First-principles data

r2SCAN meta-GGA gives Rh9Ir2Pd (P4/mmm) a ρλ product along the least favorable axis of 6.76 ×10⁻¹⁶ Ω m².
r2SCAN meta-GGA predicts that PtPd3Ba2As4 (P-4m2) has a density of states at the Fermi energy including spin-orbit interaction of 0.55 per eV per atom.